La₂Au₃Zn₄Al intermetallic (P-4m2); r²SCAN; resistivity times mean free path along worst axis: 25.7 ×10⁻¹⁶ Ω m²
BiInTe2 (R-3m), (10-11) surface, ending in Te over Bi; r2SCAN+rVV10; work function: 4.46 eV